| compound | symmetry | functional | result | lab value |
|---|---|---|---|---|
| BaTiF6 | R-3m | PET-OMAD-S (machine-learned potential) | bulk modulus K 54 GPa | - |
| IrCuBe2 | P4/mmm | r²SCAN | line resistivity at 8 nm linewidth and 300 K (square cross-section, r2SCAN) 14.8 μΩ·cm | - |
| KGdPt3Sn | R3m | r²SCAN | D_calc 12.23 g/cm^3; cohesive energy (E_coh) 4.87 eV/atom; DOS(EF) 0.51 per eV per atom | - |
| RbTlTe2 | #82 | r2SCAN+rVV10 | D_calc 6.26 g/cm^3; decomposition energy (negative if stable) 31 meV per atom; cohesive energy (E_coh) 2.69 eV/atom | - |
| NaSnCl3 | #33 | r2SCAN+rVV10 | lowest zone-center optical phonon frequency 37 1/cm; maximum phonon frequency ω_max at Γ (with NAC) 275 1/cm; average frequency ω_avg of the polar lattice vibrations 82 1/cm | - |
| ordered Cd0.5Zn0.5O | #141 | GGA-PBEsol | average DOS within approximately ±0.2 eV of the Fermi level 0.018 states/eV per atom | - |
| CaB2O4 | #46 | r²SCAN | D_calc 3.32 g/cm^3; cohesive energy (E_coh) 6.57 eV/atom | CaB2O4 (calciborite, Pccn): density = 2.87 g/cm³ (single crystal, X-ray density, X-ray diffraction) |
| Cs3Fe2Cl9 | #164 | r2SCAN+U | D_calc 3.43 g/cm^3 | - |